Computed values

Zr3Te [I-4], (110) surface by DFT-r2SCAN → adsorption energy of whole NH3 in r2SCAN -0.97 eV